First-principles data

Q: What does HSE06 hybrid DFT give for C_O-F_i in monoclinic hafnia (P21/c) (remark: C_O–F_i(+3) can rearrange into a lower defect; C_O–F_i can rearrange into a lower defect)?
A: The metastable E(2+/3+) - E_VBM is 2.88 eV and the metastable E_CBM - E(2+/3+) is 2.81 eV.